Formula  Space group  Theory  Result
InZnAg  P4/nmm, No. 129  r²SCAN  interband ε2 at 3 eV 8.5; interband ε2 at 5 eV 1.5
GaPt2SrGe  P4/nmm, No. 129  r²SCAN  interband ε2 at 0.5 eV 76; interband ε2 at 0.75 eV 49; interband ε2 at 1 eV 33; interband ε2 at 1.25 eV 20; interband ε2 at 1.5 eV 15; interband ε2 at 2 eV 9.4
Pd5Ca  P6/mmm, No. 191  r²SCAN  interband ε2 at 0.5 eV 38; interband ε2 at 0.75 eV 37; interband ε2 at 1 eV 50; interband ε2 at 1.25 eV 41; interband ε2 at 1.5 eV 27; interband ε2 at 2 eV 16
ZnCu2Hf2  P4/mbm, No. 127  r²SCAN  interband ε2 at 0.5 eV 39; interband ε2 at 0.75 eV 40; interband ε2 at 1 eV 31; interband ε2 at 1.25 eV 26; interband ε2 at 1.5 eV 24; interband ε2 at 2 eV 19
InTe2  Cmcm  r²SCAN+rVV10  interband ε2 at 0.5 eV 6.0; interband ε2 at 0.75 eV 18; interband ε2 at 1 eV 15; interband ε2 at 1.25 eV 16; interband ε2 at 1.5 eV 16; interband ε2 at 2 eV 22
ZnAg5  P-62m, No. 189  r²SCAN  interband ε2 at 3 eV 1.3; interband ε2 at 5 eV 3.8
Sn2Ga2Mg5  Cmce, No. 64  r²SCAN  interband ε2 at 0.5 eV 102; interband ε2 at 0.75 eV 66; interband ε2 at 1 eV 59; interband ε2 at 1.25 eV 47; interband ε2 at 1.5 eV 48; interband ε2 at 2 eV 23
Sc2MgPt4Al  P4/mmm  r²SCAN  interband ε2 at 0.5 eV 60; interband ε2 at 0.75 eV 45; interband ε2 at 1 eV 29; interband ε2 at 1.25 eV 24; interband ε2 at 1.5 eV 16; interband ε2 at 2 eV 10